In2BPAs2 in I-4m2 | SevenNet-0 (machine-learned potential) | lowest zone-centre optic mode frequency (negative when imaginary) 43.81 cm^-1